DFT results

Within r²SCAN, Ti3ZnB4 (Pmmm, orthorhombic) is found to have a states at the Fermi level of 0.18 per eV per atom. Sr2Pd5Ag5 (Pmmm, orthorhombic) was studied in r²SCAN, where its states at the Fermi level equals 0.25 per eV per atom. Within r²SCAN, Nb13Au3 (Pmmm, orthorhombic) is found to have a states at the Fermi level of 1.03 per eV per atom. ZrRhPtAu (Pmmm, orthorhombic) was studied in r²SCAN, where its states at the Fermi level equals 0.098 per eV per atom. Ba4Ag3Ga (Pmm2) was studied in r²SCAN, where its states at the Fermi level equals 0.65 per eV per atom. Within r²SCAN, CsCl-type ErCd is found to have a states at the Fermi level of 0.74 per eV per atom. Within r²SCAN, La2Pd15Au2 (R-3m, rhombohedral) is found to have a states at the Fermi level of 1.04 per eV per atom. Within r²SCAN, SrRh4Ge6 (I-42m, tetragonal) is found to have a states at the Fermi level of 0.20 per eV per atom. Within r²SCAN, CeAu4Cd2 (I4/mmm, tetragonal) is found to have a states at the Fermi level of 0.44 per eV per atom. Mg3NiRh2Zn3 (P-62m, hexagonal) was studied in r²SCAN, where its states at the Fermi level equals 0.35 per eV per atom. Pt5Ag3 (Amm2, orthorhombic) was studied in r²SCAN, where its states at the Fermi level equals 0.84 per eV per atom. Within r²SCAN, Ca2CuAl7 (P-4m2, tetragonal) is found to have a states at the Fermi level of 0.23 per eV per atom. Mg2PtAu4 (I4/mmm) was studied in r²SCAN, where its states at the Fermi level equals 0.19 per eV per atom. Within r²SCAN, Y2TiAlN (P4/mmm, tetragonal) is found to have a states at the Fermi level of 0.36 per eV per atom. Within r2SCAN+rVV10, Ag5MnTe6 (C2/m, monoclinic) is found to have a states at the Fermi level of 0.49 per eV per atom. Within r²SCAN, La4Al3O10 (I4/mmm, tetragonal) is found to have a states at the Fermi level of 0.14 per eV per atom.